CsCuAs in P-1, triclinic was studied in r2SCAN meta-GGA, where its volume of the unit cell (Z = 2) equals 188.5 Å³ and its volume per atom equals 31.42 Å³.